SrIr4In6 in I-42m by DFT-PBEsol => volume of the unit cell 479.0 Å³, number of atoms in the cell 22, volume per atom 21.77 Å³
B2NAs in P-4m2 by DFT-PBEsol => conventional cell volume 37.82 Å³, number of formula units Z 1
Mn2CoFe3 in P-3m1 by MEAM (force field) => unit cell volume 70.86 Å³, number of formula units Z 1
1T-TiSSe by rev-vdW-DF2 => cell volume (Z = 1) 60.53 Å³, volume per atom 20.18 Å³